Calculated properties

monoclinic HfO2 in P21/c, Lu on Hf's site next to Ta on Hf's site; PBE0; binding energy (positive if they attract) (Lu_Hf(0) + Ta_Hf(+1) → Lu_Hf–Ta_Hf(+1)): 0.10 eV; binding energy (positive if they attract) (Lu_Hf(-1) + Ta_Hf(+1) → Lu_Hf–Ta_Hf(0)): 0.30 eV; binding energy (positive if they attract) (Lu_Hf(-1) + Ta_Hf(0) → Lu_Hf–Ta_Hf(-1)): 0.07 eV; binding energy (positive if they attract) (Lu_Hf(-1) + Ta_Hf(-1) → Lu_Hf–Ta_Hf(-2)): -0.15 eV
monoclinic Ga$_{2}$O$_{3}$, substitutional Cl on the O site neighboring substitutional Li on the Ga site ($\mathrm{Cl_{O}}$–$\mathrm{Li_{Ga}}$); PBE0 (remark: the host may rearrange around Cl_O–Li_Ga(+2)); binding energy (positive if they attract) (Cl_O(+1) + Li_Ga(+1) → Cl_O–Li_Ga(+2)): 0.83 eV
m-ZrO$_{2}$, substitutional Nb on the Zr site neighboring an O vacancy ($\mathrm{Nb_{Zr}}$–$\mathrm{V_{O}}$); HSE06 hybrid DFT; binding energy (positive if they attract) (Nb_Zr(-1) + v_O(-1) + e⁻ → Nb_Zr–v_O(-3)): 0.30 eV
α-Al$_{2}$O$_{3}$ in R-3c, substitutional N on the O site neighboring an interstitial Cu atom ($\mathrm{N_{O}}$–$\mathrm{Cu_{i}}$); HSE06 hybrid DFT (remark: N_O–Cu_i(+5) may not be converged); binding energy (positive if they attract) (N_O(+3) + Cu_i(+2) → N_O–Cu_i(+5)): -1.68 eV